First-principles data

| formula | symmetry | theory | result |
|---|---|---|---|
| beta-PrZnPO | R-3m | r2SCAN meta-GGA | elastic modulus c11 190 GPa; elastic modulus c12 73.8 GPa; elastic modulus c13 55.0 GPa; elastic modulus c33 178 GPa; elastic modulus c44 48.4 GPa; elastic modulus c14 -0.1 GPa |
| Sr2CuTeO6 | I4/m | r2SCAN meta-GGA | elastic modulus c11 258 GPa; elastic modulus c12 87.6 GPa; elastic modulus c13 94.0 GPa; elastic modulus c33 157 GPa; elastic modulus c44 43.6 GPa; elastic modulus c66 67.2 GPa |
| W₃O₇F | Cmmm | r²SCAN+U | elastic modulus c11 474 GPa; elastic modulus c12 207 GPa; elastic modulus c13 49.4 GPa; elastic modulus c22 469 GPa; elastic modulus c23 43.2 GPa; elastic modulus c33 868 GPa |
| Ca(N₃)₂·2H₂O | P2₁/c | r²SCAN+rVV10 | elastic modulus c46 0.0 GPa |
| GaGeBr | Cmcm | r²SCAN+rVV10 | elastic modulus c11 102 GPa; elastic modulus c12 11.5 GPa; elastic modulus c13 5.0 GPa; elastic modulus c22 26.0 GPa; elastic modulus c23 18.1 GPa; elastic modulus c33 78.9 GPa |
| Pt₂NiAl | Cmmm | r2SCAN meta-GGA | elastic modulus c44 121 GPa; elastic modulus c55 81.6 GPa; elastic modulus c66 121 GPa |
| MgRu₂O₆ | P3̄1m | r2SCAN meta-GGA | elastic modulus c11 245 GPa; elastic modulus c12 93.3 GPa; elastic modulus c13 86.6 GPa; elastic modulus c33 153 GPa; elastic modulus c44 65.8 GPa; elastic modulus c15 -10.8 GPa |
| Ba₄Mn₃O₁₀ | Cmce | r²SCAN+U | elastic modulus c11 207 GPa; elastic modulus c12 74.8 GPa; elastic modulus c13 63.4 GPa; elastic modulus c22 193 GPa; elastic modulus c23 78.5 GPa; elastic modulus c33 169 GPa |
| Ir₂InGa₂ | P4/mbm | r2SCAN meta-GGA | elastic modulus c11 258 GPa; elastic modulus c12 168 GPa; elastic modulus c13 117 GPa; elastic modulus c33 300 GPa; elastic modulus c44 46.0 GPa; elastic modulus c66 47.2 GPa |
| TiTa₃Ga₂C₂ | P3m1 | r2SCAN meta-GGA | elastic modulus c11 347 GPa; elastic modulus c12 113 GPa; elastic modulus c13 133 GPa; elastic modulus c33 317 GPa; elastic modulus c44 143 GPa; elastic modulus c14 3.6 GPa |
| RbNdW₂O₈ | C2/c | r2SCAN meta-GGA | elastic modulus c11 133 GPa; elastic modulus c12 66.0 GPa; elastic modulus c13 63.7 GPa; elastic modulus c22 167 GPa; elastic modulus c23 85.4 GPa; elastic modulus c33 153 GPa |
| MgSc₃Hf₂N₆ | C2/m | r2SCAN meta-GGA | elastic modulus c11 455 GPa; elastic modulus c12 111 GPa; elastic modulus c13 116 GPa; elastic modulus c22 468 GPa; elastic modulus c23 97.3 GPa; elastic modulus c33 445 GPa |
| Y2Ni3ZnGe4 | P-4m2 | r2SCAN meta-GGA | elastic modulus c11 204 GPa; elastic modulus c12 57.0 GPa; elastic modulus c13 99.4 GPa; elastic modulus c33 183 GPa; elastic modulus c44 64.2 GPa; elastic modulus c66 47.9 GPa |
| Eu₂(CN₂)Cl₂ | C2/m | r2SCAN meta-GGA | elastic modulus c46 2.6 GPa |
| Mg₁₄CoZn | Amm2 | r2SCAN meta-GGA | elastic modulus c11 81.1 GPa; elastic modulus c12 24.2 GPa; elastic modulus c13 23.3 GPa; elastic modulus c22 70.0 GPa; elastic modulus c23 32.8 GPa; elastic modulus c33 69.9 GPa |
| Sc₆SiTe₃Se₂ | C2/m | r2SCAN meta-GGA | elastic modulus c11 130 GPa; elastic modulus c12 38.1 GPa; elastic modulus c13 49.1 GPa; elastic modulus c22 130 GPa; elastic modulus c23 49.9 GPa; elastic modulus c33 126 GPa |
| La₂Pd₄GaGe₃ | P4̄m2 | r2SCAN meta-GGA | elastic modulus c11 171 GPa; elastic modulus c12 65.4 GPa; elastic modulus c13 105 GPa; elastic modulus c33 152 GPa; elastic modulus c44 48.7 GPa; elastic modulus c66 20.5 GPa |
| IrTe2 | C2/m | r2SCAN meta-GGA | elastic modulus c44 47.6 GPa; elastic modulus c55 71.6 GPa; elastic modulus c66 49.8 GPa; elastic modulus c15 -19.1 GPa; elastic modulus c25 4.2 GPa; elastic modulus c35 -16.4 GPa |
| magnesium metasilicate perovskite | - | r2SCAN meta-GGA | elastic modulus c44 177 GPa; elastic modulus c55 150 GPa; elastic modulus c66 204 GPa |
| LaBiAl₂O₆ | Imm2 | r2SCAN meta-GGA | elastic modulus c11 353 GPa; elastic modulus c12 115 GPa; elastic modulus c13 44.3 GPa; elastic modulus c22 308 GPa; elastic modulus c23 116 GPa; elastic modulus c33 298 GPa |
| CaIr₂P | I4₁/amd | r2SCAN meta-GGA | elastic modulus c11 257 GPa; elastic modulus c12 126 GPa; elastic modulus c13 116 GPa; elastic modulus c33 352 GPa; elastic modulus c44 67.0 GPa; elastic modulus c66 112 GPa |
| SrMgV(PO4)2 | P-1 | r²SCAN+U | elastic modulus c24 1.2 GPa; elastic modulus c25 5.2 GPa; elastic modulus c26 12.7 GPa; elastic modulus c34 0.7 GPa; elastic modulus c35 8.8 GPa; elastic modulus c36 3.9 GPa |
| Tb₃Si₂O₆Cl₅ | C2/m | r2SCAN meta-GGA | elastic modulus c11 140 GPa; elastic modulus c12 23.9 GPa; elastic modulus c13 54.1 GPa; elastic modulus c22 106 GPa; elastic modulus c23 10.4 GPa; elastic modulus c33 121 GPa |
| C₇H₁₄AgF₃O₃S₄Si | P2₁ | r²SCAN+rVV10 | elastic modulus c11 19.7 GPa; elastic modulus c12 8.5 GPa; elastic modulus c13 6.1 GPa; elastic modulus c22 21.5 GPa; elastic modulus c23 9.6 GPa; elastic modulus c33 14.8 GPa |
| Ca₄TiN₄ | P1̄ | r2SCAN meta-GGA | elastic modulus c44 42.3 GPa; elastic modulus c55 48.4 GPa; elastic modulus c66 59.9 GPa; elastic modulus c14 -4.8 GPa; elastic modulus c15 8.5 GPa; elastic modulus c16 -8.7 GPa |
| C₅H₈N₂O₃ | P2₁ | r²SCAN+rVV10 | elastic modulus c11 37.9 GPa; elastic modulus c12 13.6 GPa; elastic modulus c13 20.2 GPa; elastic modulus c22 40.8 GPa; elastic modulus c23 9.3 GPa; elastic modulus c33 26.5 GPa |
| La₂InAlO₆ | P2₁/c | r2SCAN meta-GGA | elastic modulus c46 9.4 GPa |
| KFe₂Se₃ | Cmcm | r2SCAN meta-GGA | elastic modulus c44 4.9 GPa; elastic modulus c55 10.8 GPa; elastic modulus c66 10.3 GPa |
| CuSnTe2 | P2/m | r²SCAN+rVV10 | elastic modulus c46 0.3 GPa |
| Sr₂MgSbAs | Cmc2₁ | r²SCAN+rVV10 and r²SCAN | elastic modulus c11 86.4 GPa; elastic modulus c12 26.3 GPa; elastic modulus c13 28.1 GPa; elastic modulus c22 65.7 GPa; elastic modulus c23 22.9 GPa; elastic modulus c33 63.5 GPa |
| YScCo₂Ga | Imm2 | r2SCAN meta-GGA | elastic modulus c44 22.2 GPa; elastic modulus c55 44.2 GPa; elastic modulus c66 48.5 GPa |
| BiSiF₇ | P2₁ | r2SCAN meta-GGA | elastic modulus c44 25.7 GPa; elastic modulus c55 33.8 GPa; elastic modulus c66 65.4 GPa; elastic modulus c15 11.0 GPa; elastic modulus c25 8.7 GPa; elastic modulus c35 -6.8 GPa |